Computed values

crystal, symmetry, system, method, remark, WF [eV]
GdPtSb, F-43m, "(111) surface plane, terminated by Gd over Pt", r2SCAN, -, 2.68
V3CoNi2, P4/mmm, "(101) surface plane, 9.8 Å film", PBEsol, -, 4.51
DyNiSb2, P4/nmm, "(001) surface, no spin", r2SCAN, -, 4.69
CoPt3, R-3m, "(11-20) surface plane, 6.8 Å film", HSE06, -, 4.83
alpha-V5As3, -, "(110) surface plane, terminated by half a plane of As over 2 V", r2SCAN, -, 4.64
Ca5Ga3, I4/mcm, "(110) surface plane, terminated by Ga over Ca4Ga2", r2SCAN, -, 3.67
ZrSnS4, -, "bismuth at the tin position (Bi_Sn) in a sheet, 1 in 6", HSE06, doubtful: the cell isn't fully relaxed, 7.11
Pd5ZnP, P4/mmm, "(101) surface, ending in Pd over Pd and Pd", r2SCAN, -, 4.50
Y5PdAl4, P4/mmm, "(100) surface plane, terminated by PdAl4 over 5 Y", r2SCAN, -, 4.09
Ag5Cu4, P31m, "(10-10) surface, 12.4 Å film", LDA, -, 4.56
Sc3GaN, Pm-3m, "(111) surface, ending in half a plane of N over Sc3Ga", r2SCAN, -, 4.26
RhNiCu2, I-4m2, "(100) surface, 5.5 Å film", PBEsol, -, 4.99
NiPdSi2, Pmc2_1, "(001) surface plane, terminated by half a plane of Si over NiPd", r2SCAN, -, 4.82
HfAuN, I4/mmm, "(100) surface, 5.8 Å film", PBEsol, doubtful, 4.00
YTaN2, Pnma, (011) surface plane, r2SCAN, -, 2.42
Ti3CuO, Cmcm, "(001) surface plane, terminated by TiCu over Ti", r2SCAN, -, 4.01
Ta7Mo, C2/m, "(001) surface, ending in half a plane of Mo over Ta", r2SCAN, -, 3.80
Au2NbVS4, P-6m2, "(10-10) surface, ending in Nb over Au2S4", r2SCAN, -, 4.55
Mg4NiAu2, R-3m, "(10-10) surface, 6.4 Å film", LDA, -, 3.85
TiNb2C2, C2/m, (10-1) surface plane, r2SCAN, -, 3.70
CaY2Ru, P4/mmm, "(110) surface plane, 12.0 Å film", OFR2, -, 3.11
Sr2Pd, Pnma, "(001) surface, ending in Sr over Pd, Sr and Sr", r2SCAN, -, 2.54
fluorite-type PtSn2, Fm-3m, (111) surface plane, r2SCAN, -, 4.27
Ta8Rh, I4/mmm, "(110) surface plane, 13.6 Å film", EV93, -, 4.32